r²SCAN with HSE06's shift gives amorphous Ge20Se55Te25 (remark: a learned potential made the glass) an index of refraction (n) for 1550 nm light of 2.937. r²SCAN with HSE06's shift gives melt-quenched amorphous GeSbTeSe (atomic ratio Ge:Sb:Te:Se = 25:25:22:28) (remark: a learned potential made the glass) an index of refraction (n) for 1550 nm light of 4.233. r²SCAN with HSE06's shift predicts that amorphous As29Ge27Te44 (remark: a learned potential made the glass) has an index of refraction (n) for 1550 nm light of 4.349. r²SCAN with HSE06's shift predicts that amorphous Ge36As30Te34 (remark: a learned potential made the glass) has an index of refraction (n) for 1550 nm light of 4.590. r²SCAN with HSE06's shift predicts that melt-quenched amorphous GeTeSe (atomic ratio Ge:Te:Se = 8:27:65) (remark: a learned potential made the glass) has an index of refraction (n) for 1550 nm light of 3.136.